DFT results

* C₁₂H₁₂CuN₂O₇S (space group P-1): r2SCAN+rVV10 m_e* at 4° from [1−10] 18 mₑ
* FrI₂F (space group P4/mmm): r2SCAN+rVV10 m_e* in the ab plane 1.3 mₑ, m_e*[001] 0.13 mₑ
* NiTl₂Cl₅ (space group P4/mmm): r2SCAN+U+rVV10 m_e* in the ab plane 1.6 mₑ
* Cs2H2P2O7 (space group C2/c): r2SCAN m_e* along b 0.47 mₑ, electron effective mass along a direction 8° from the reciprocal axis c* 0.48 mₑ, conduction-band effective mass at 8° from the a axis 0.49 mₑ
* Ba3ZrSn2O9 (space group P-3m1): r2SCAN m_e* in the ab plane 0.32 mₑ, m_e*[001] 0.48 mₑ
* C₆H₁₄O₆ (space group P2₁): r2SCAN+rVV10 conduction-band effective mass at 11° from the a axis 2.1 mₑ, electron effective mass along a direction 11° from the reciprocal axis c* 3.0 mₑ, m_e* along b 3.3 mₑ
* AgVCl6 (space group R-3): r2SCAN m_e* in the ab plane 1.2 mₑ, m_e*[001] 3.4 mₑ
* Li2BeSiTe4 (space group I-4): r2SCAN+rVV10 m_e* in the ab plane 0.72 mₑ, m_e*[001] 0.48 mₑ
* NH₄MnAs₃S₆ (space group R3): r2SCAN m_e* in the ab plane 2.3 mₑ, m_e*[001] 0.98 mₑ
* YAg₂NaCl₆ (space group R3): r2SCAN+rVV10 m_e* in the ab plane 0.44 mₑ, m_e*[001] 0.48 mₑ
* AcBa₂KO₄ (space group P2/m): r2SCAN m_e* along b 0.43 mₑ, m_e* along [101] 0.43 mₑ, m_e* along [10−1] 2.0 mₑ
* CePbRb₂O₄ (space group P2/m): r2SCAN m_e* along b 8.9 mₑ, electron effective mass along a 22 mₑ
* CuC₃N₃H₄Br (space group P-1): r2SCAN+rVV10 m_e* at 11° from [101] 1.6 mₑ, m_e* at 18° from [1−1−1] 5.5 mₑ, m_e* at 16° from [11−1] 12 mₑ
* KCsF₃ (space group P2₁/m): r2SCAN m_e* at 28° from [10−1] 20 mₑ
* ZnAg₂P₂S₆ (space group C2/c): r2SCAN+rVV10 m_e* along b 0.22 mₑ, electron eff. mass (2° off the (100) normal) 0.24 mₑ, m_e* (2° from [001]) 1.9 mₑ
* BaGaB₄O₈(OH)·H₂O (space group P-1): r2SCAN electron effective mass along a direction 20° from the reciprocal axis c* 0.52 mₑ, electron eff. mass (21° off the (100) normal) 0.56 mₑ, electron effective mass at 20° from the b axis 0.62 mₑ
* PuCs₂As₂O₆ (space group C2/m): r2SCAN+rVV10 electron effective mass along a 3.9 mₑ, m_e* along b 8.7 mₑ
* AlYS₃ (space group Ama2): r2SCAN+rVV10 electron effective mass along a 0.31 mₑ, m_e*[001] 1.7 mₑ, m_e* along b 3.7 mₑ
* FeNa₂S₂ (space group Ibam): r2SCAN m_e*[001] 1.4 mₑ, m_e* along b 6.7 mₑ, electron effective mass along a 20 mₑ
* ReCaO₃ (space group Imm2): r2SCAN electron effective mass along a 0.34 mₑ, m_e*[001] 5.0 mₑ
* Ba3OS2 (space group C2/c): r2SCAN+rVV10 electron eff. mass (14° off the (100) normal) 0.80 mₑ, m_e* (14° from [001]) 2.5 mₑ, m_e* along b 3.0 mₑ
* HfLaF₇ (space group P2₁): r2SCAN m_e* along b 28 mₑ
* Na3Y3PdO8 (space group R-3m): r2SCAN m_e* in the ab plane 1.0 mₑ, m_e*[001] 1.5 mₑ
* Cu3NiCl8 (space group C2/m): r2SCAN+U+rVV10 m_e* along b 1.2 mₑ, conduction-band effective mass at 14° from the a axis 32 mₑ
* C7H7IO2 (space group P21): r2SCAN+rVV10 m_e* along b 1.6 mₑ
* PdAgLiCl₆ (space group P4₂nm): r2SCAN m_e* in the ab plane 0.57 mₑ, m_e*[001] 22 mₑ
* Cd4Te3Se (space group Pmm2): r2SCAN+rVV10 m_e*[001] 0.099 mₑ, electron effective mass along a 0.10 mₑ, m_e* along b 0.10 mₑ
* TcK₂I₂Br₄ (space group C2/m): r2SCAN+rVV10 m_e* along b 2.5 mₑ, m_e* (6° from [001]) 2.9 mₑ, electron eff. mass (6° off the (100) normal) 10 mₑ
* ordered SnI₁.₇₅Br₀.₂₅ (space group P3m1): r2SCAN+rVV10 m_e* in the ab plane 0.35 mₑ
* Cu₂NaRbI₄ (space group I222): r2SCAN+rVV10 electron effective mass along a 0.86 mₑ, m_e*[001] 1.1 mₑ, m_e* along b 2.0 mₑ
* ThMgIr2H6 (space group R-3m): r2SCAN m_e* in the ab plane 0.77 mₑ, m_e*[001] 0.62 mₑ
* PaEr₂Rb₂S₆ (space group C2/m): r2SCAN+rVV10 conduction-band effective mass at 17° from the a axis 1.4 mₑ, m_e* along b 1.5 mₑ, electron effective mass along a direction 17° from the reciprocal axis c* 1.6 mₑ